Formula, Space group, Functional, Remark, Magnetic moment per formula unit [μB]
Pt2In2As, P3m1, DFT (r2SCAN), -, 0.00
MnAu5Ni6, Pmm2, BEEF-vdW, another spin order may be lower, 5.93
TiTa, P4/nmm, DFT-PBEsol, -, 0.00
KScSn2S6, C2/m, r2SCAN+rVV10, -, 0.00
Cr4Zn2CS, P-3m1, hybrid DFT (HSE06), not the ground state; doubtful: the cell isn't fully relaxed, 13.10
LiNi3O4, C2/m, r2SCAN+U, -, 1.00
Bi2SbTe2S, P-3m1, r2SCAN+rVV10, -, 0.00
CaFe2P2, I4/mmm, DFT (r2SCAN), -, 0.00
MnS2, Pa-3, DFT (LDA), other calculations of this phase find no net moment, 1.01
Ca(N3)2, C2/c, DFT (r2SCAN), -, 0.00
Ir3Co5, Pmm2, BEEF-vdW, another spin order may be lower, 7.45
YRhSn2, Cmcm, DFT (r2SCAN), -, 0.00
Co2Cu3Al3, P-6m2, DFT-PBE, -, 0.15
Ba2FeSbO6, Cmmm, PBE+U, -, 0.00
Sc3Nb3F20, P1, DFT (r2SCAN), -, 0.00
MgMnSn, P4/nmm, optPBE-vdW, -, 0.00